Simulation summary

Na2AgInSe2 (space group P-6m2) / HSE / unit cell volume: 145.1 Å³ / number of atoms in the cell: 6 / volume per atom: 24.19 Å³
LiAgCuTe2 (space group C2/m) / PET-OMat-S (machine-learned potential) / volume of the conventional unit cell: 269.6 Å³ / number of atoms in the cell: 10 / volume per atom: 26.96 Å³
RaAlInBr6 (space group R3) / PET-MAD-S 1.6+D3(BJ) (machine-learned potential) / cell volume V (hexagonal axes): 1006 Å³ / number of atoms in the cell: 27 / volume per atom: 37.27 Å³
lapieite (CuNiSbS3) / SevenNet-l3i5+D3(BJ) (machine-learned potential) (remark: doubtful: it relaxed to a cell whose proportions differ from the given one's by over 8%) / volume of the conventional unit cell: 423.3 Å³ / number of formula units Z: 4 / volume per atom: 17.64 Å³
Ba2Ir2Sn2B (space group C2/m) / r²SCAN / volume of the conventional unit cell: 367.2 Å³ / number of formula units Z: 2
TaRhCo2 (space group P4/mmm) / revPBE / unit cell volume (Z = 1): 52.62 Å³
InBiS2 (space group C2/m) / r²SCAN / conventional cell volume (16 atoms): 417.0 Å³ / volume per atom: 26.06 Å³
V2Au (space group Fmmm) / TM / cell volume V (Z = 4): 174.3 Å³
normal spinel MgAl2O4 / GGA-PBE / cell volume V (56 atoms): 544.9 Å³
CdMg6Se3Te4 (space group R3m) / r²SCAN / volume of the unit cell (hexagonal axes, Z = 3): 1284 Å³
BaSrS2 (space group P4/mmm) / r2SCAN+rVV10 / cell volume V (4 atoms): 120.5 Å³ / volume per atom: 30.12 Å³
HfWSe4 (space group P-3m1) / LDA / unit cell volume (Z = 2): 250.5 Å³